Calculated properties

Q: What does GGA-PBEsol give for Co₄RhNiAl₆ in Imm2, orthorhombic?
A: The total magnetic moment per atom is 0.06 μB per atom.

Q: What does GGA-PBEsol give for the (110) surface of Li4RhH4 in I4/m?
A: The E_vac − EF is 1.71 eV.

Task: estimate the r²SCAN result for La₄PtAl₁₂ in Im3̄m, cubic.
Answer: reflectance at a wavelength of 450 nm 60 %, reflectance at a wavelength of 550 nm 60 %, reflectance at a wavelength of 633 nm 60 % and reflectance at a wavelength of 650 nm 61 %

Q: What does r²SCAN give for MgHgS2 in P-4m2?
A: The calculated energy gap is 1.51 eV.

Q: What does r2SCAN+rVV10 give for BaUI₆ in Cc, monoclinic?
A: The magnitude of the U spin magnetic moment with spin-orbit coupling is 1.95 μ_B and the total ms (with SOC) is 1.92 μB per formula unit.

Q: What does r2SCAN+rVV10 give for C₂₀H₁₈N₂O₈ in P1̄, triclinic?
A: The effective mass of holes at 8° to the b-axis is 8.4 m_0 and the hole effective mass mh* at 16° from [100] is 21 m_0.

Task: estimate the r2SCAN+U+rVV10 result for Rb₂CoI₅ in I4mm, tetragonal.
Answer: magnitude of the Co spin magnetic moment with spin-orbit coupling 2.42 μ_B and total ms (with SOC) 2.07 μB per formula unit

Q: What does HSE give for HfNiP in P-6m2?
A: The frequency of the lowest Γ-point optical mode (negative values denote imaginary frequencies) is 145.1 cm-1.

Task: estimate the HSE result for interstitial Sb (Sbᵢ) diffusion in ZnSe in F4̄3m, cubic (zinc-blende, +1 charge state).
Answer: Em (3D) 0.65 eV

Task: estimate the r²SCAN result for RbGaCr₂O₈ in C2/m, monoclinic (calculated at 300 K).
Answer: median heat-carrier speed in the most thermally conductive direction 1.7 km/s

Q: What does HSE give for Pt4Pd4MgCd in C2/m?
A: The calculated energy gap is 0.00 eV.

Q: What does r²SCAN give for Cr₂Al₃ in P4₁32, cubic?
A: The magnitude of CQ(Al) is 8.15 MHz and the position of the highest-frequency peak in the aluminum NQR spectrum is 2.39 MHz.

Task: estimate the r²SCAN result for NaZn13-type LaCu₁₃.
Answer: ε1 at 633 nm -9.5 and imaginary part of the dielectric constant at a wavelength of 633 nm 11

Task: estimate the r2SCAN+rVV10 result for amorphous silicon aluminum phosphorus oxide (Si₀.₆₈Al₀.₁₈P₀.₁₄O₁.₉₈) (remark: a learned potential made the glass; this method failed its lab check; its conductivities tend to be low).
Answer: Allen–Feldman κ at 100 K 0.444 W/m-K, Allen–Feldman κ at 150 K 0.611 W/m-K, Allen–Feldman κ at 200 K 0.728 W/m-K, Allen–Feldman κ at 250 K 0.812 W/m-K, Allen–Feldman κ at 400 K 0.966 W/m-K and Allen–Feldman κ at 500 K 1.02 W/m-K

Task: estimate the r²SCAN result for LaInTeO6 in P312 (remark: signs depend on the cell's orientation).
Answer: linear electrooptic coefficient r22 (ionic term) 1.30 pm/V and linear electrooptic coefficient r41 (ionic term) 0.47 pm/V

Task: estimate the r²SCAN result for SrMgAsF in P4/nmm (at 600 K).
Answer: median heat-carrier speed in the most thermally conductive direction 1.7 km/s and median relaxation time of heat-carrying phonons along the highest-κ direction 2.6 ps